[SevenNet-0 (machine-learned potential)] SrRuNi in #74: shear modulus (Hill average) = 28.07 GPa, Young's modulus (Hill average) = 77.08 GPa, Poisson's ratio (Hill average) = 0.373, longitudinal speed of sound in a polycrystal = 4.331 km/s, transverse speed of sound in a polycrystal = 1.948 km/s, elastic Debye temperature = 247.2 K
[PET-OMAD-S (machine-learned potential)] K₂Mg₂SbBi in #99: shear modulus (Hill average) = 13.31 GPa, Young's modulus (Hill average) = 32.88 GPa, elastic constant C11 = 45.30 GPa, elastic constant C12 = 8.82 GPa, elastic constant C13 = 11.62 GPa, elastic constant C33 = 33.06 GPa